DFT results

TlCuZrSe3 (Cmcm) by r2SCAN+rVV10 → frequency of the lowest-lying optical mode 33 cm⁻¹, highest Γ-point phonon frequency including LO–TO splitting 248 cm⁻¹